Calculated properties

| Formula | Symmetry | System | Functional | Remark | Result | measured |
|---|---|---|---|---|---|---|
| TiAuGa | F-43m | - | DD-r2SCANH | - | calculated bandgap energy 0.90 eV | - |
| CsBiO2 | #15 | - | HSE06 | - | high-frequency dielectric constant 3.47; refr. index 1.86; Δn 0.267; sub-bandgap reflectance 0.091; electronic polarizability α_e 10.6 Å³ per formula unit | - |
| FeRh4Ga3 | #123 | - | r2SCAN | metallic, and in good metals electrons carry most of the heat | B/G ratio 2.40; compressional wave velocity 5.67 km/s; shear-wave speed c_s 2.93 km/s; average sound velocity 3.28 km/s; characteristic Debye temperature Θ 411 K; lower limit of lattice thermal conductivity 1.1 W/m-K | - |
| Mg3Sc4Ru | #123 | (110) surface plane, 9.1 Å film | HSE06 | - | calculated bandgap energy 0.00 eV | - |
| Ba3ZnON2 | #123 | aluminum-for-zinc substitution (Al(Zn)) | r2SCAN with HSE06 band edges | - | 0–0 transition energy for hole capture starting from charge state 0 1.05 eV; Franck–Condon relaxation energy on hole trapping by the 0 charge state 0.61 eV; mean phonon energy ħω for hole capture at q = 0 47 meV; Huang–Rhys factor S (lower bound, hole capture, q = 0) 12.9; classical hole capture barrier from the configuration coordinate diagram (initial charge 0) 0.08 eV | - |
| rhombohedral CuRhO2(01-12)/orthorhombic PdSe2(001) | - | - | r2SCAN+rVV10 with HSE06 band edges | - | ΔE_v (CuRhO2 relative to PdSe2) -0.639 eV | - |
| Zn4MoN4 | #113 | - | r2SCAN | - | magnetization M 0.00 μB per atom | - |
| SrAg2Al | #160 | - | PBEsol | - | directionally averaged resistivity–mean free path product 12.33 10⁻¹⁶ Ω m²; ρ_0λ within the basal plane 9.051 10⁻¹⁶ Ω m²; ρ_0 × λ (∥ c) 44.61 10⁻¹⁶ Ω m²; isotropic Poisson ratio (VRH) 0.356; longitudinal sound velocity v_l (polycrystalline) 3.396 km/s; polycrystalline shear wave velocity 1.604 km/s | - |
| Pd3NiSb8 | R-3 | (0001) surface, 11.1 Å film | LDA | - | electron work function 4.65 eV | - |
| 15R-zinc sulfide | #160 | - | r2SCAN | - | mean ε_∞ 5.40 | ZnS (sphalerite, F-43m): electronic permittivity 5.2 |
| pyrochlore samarium dititanate | - | - | r2SCAN shifted to the HSE06 gap | - | lowest photon energy with direct absorption coefficient α_dir ≥ 10 μm⁻¹ 4.73 eV; α_direct at λ = 589 nm 0.00 per μm; η_max of an ideal 0.5 μm thick solar cell (direct transitions only) 0.0 % | - |
| La2NiPdN | #123 | - | r2SCAN | - | unsigned quadrupole coupling constant (QCC) of Ni 20.1 MHz; position of the highest-frequency peak in the nickel NQR spectrum 10.0 MHz; electric field gradient V_zz at N 1.79 ×10²¹ V/m²; EFG asymmetry parameter η at the N site 0.00; unsigned quadrupole coupling constant (QCC) of N 0.885 MHz; position of the highest-frequency peak in the nitrogen NQR spectrum 0.663 MHz | - |